As measured, MoCuO4 (P-1) has a bulk modulus of 62 GPa (α, powder, third-order Birch-Murnaghan fit, B0' = 5.1, high-pressure XRD). r²SCAN gives MoCuO4 (space group P-1, No. 2) a bulk modulus K0 in the static approximation of 57 GPa, an isobaric heat capacity at 300 K of 112.8 J/(mol K) and a specific heat (300 K) of 0.504 kJ/(kg K). r²SCAN gives Na2PtH4 (space group I4/mmm) a bulk modulus K0 in the static approximation of 26 GPa, a bulk modulus (0 K) of 23 GPa, a bulk modulus (300 K) of 21 GPa, an isobaric heat capacity at 300 K of 108.5 J/(mol K) and a specific heat (300 K) of 0.442 kJ/(kg K).